First-principles data

Q: What does derived from r²SCAN and from AFQMC on cohesion (with the RPA's size correction) give for Be2SiON2 (Cmc21)?
A: The AFQMC cohesive energy density is 0.761 eV/Å³.